{"compound": "Zr2Mn3Ge4", "space_group": "Fmmm, #69", "method": "PBEsol", "unit-cell volume [Å³]": 541.2, "number of atoms in the cell": 36, "volume per atom [Å³]": 15.03}
{"compound": "CsCrP2O7", "space_group": "P21/c, #14", "method": "r²SCAN+U", "unit-cell volume [Å³]": 613.8, "number of atoms in the cell": 44, "volume per atom [Å³]": 13.95}
{"compound": "MgTa2Se2S2", "space_group": "Pnnm", "method": "PET-MAD-S 1.6+D3(BJ) (machine-learned potential)", "unit-cell volume [Å³]": 268.1, "number of atoms in the cell": 14, "volume per atom [Å³]": 19.15}
{"compound": "AgAuCuSn", "space_group": "P21/m, #11", "method": "PBEsol", "unit-cell volume (Z = 2) [Å³]": 136.2, "volume per atom [Å³]": 17.02}
{"compound": "Ge2N2O", "space_group": "Cmc21, #36", "method": "PBE", "unit-cell volume (20 atoms) [Å³]": 287.3}
{"compound": "K2Li2SeTe", "space_group": "P4mm, #99", "method": "PET-OMAD-S (machine-learned potential)", "unit-cell volume [Å³]": 158.3, "number of formula units Z": 1, "volume per atom [Å³]": 26.38}
{"compound": "cesium silver indium bromide (Cs2AgInBr6)", "space_group": "I-42m, #121", "method": "HSEsol", "unit-cell volume (20 atoms) [Å³]": 853.4}
{"compound": "MnTaAsO2", "space_group": "Cmcm, #63", "method": "r²SCAN", "unit-cell volume (20 atoms) [Å³]": 301.8, "volume per atom [Å³]": 15.09}
{"compound": "K2VCl3F", "space_group": "Immm, #71", "method": "PET-OMat-S (machine-learned potential)", "remark": "not the ground state", "unit-cell volume (Z = 2) [Å³]": 346.8}
{"compound": "AuTi4N3", "space_group": "P63/mmc, #194", "method": "r²SCAN", "unit-cell volume (16 atoms) [Å³]": 182.1, "volume per atom [Å³]": 11.38}
{"compound": "LiPt8Ga16", "space_group": "Fm-3m, #225", "method": "r²SCAN", "unit-cell volume (100 atoms) [Å³]": 1689}
{"compound": "Rb3ClBr2", "space_group": "Immm, #71", "method": "r²SCAN+D3(BJ)", "unit-cell volume (12 atoms) [Å³]": 464.6, "volume per atom [Å³]": 38.72}
{"compound": "Sr2YbNbO6", "space_group": "P21/c", "method": "r²SCAN", "unit-cell volume [Å³]": 276.6, "number of atoms in the cell": 20, "volume per atom [Å³]": 13.83}
{"compound": "sodium hexachloromolybdate(III) (Na3MoCl6)", "space_group": "P-31c, #163", "method": "r²SCAN+U", "unit-cell volume [Å³]": 501.6, "number of atoms in the cell": 20}
{"compound": "NaZnAs", "space_group": "P4/nmm, #129", "method": "revPBE", "unit-cell volume (Z = 2) [Å³]": 129.4}
{"compound": "SrPd2Ge2", "space_group": "I4/mmm, #139", "method": "PBEsol", "unit-cell volume [Å³]": 194.7, "number of atoms in the cell": 10, "volume per atom [Å³]": 19.47}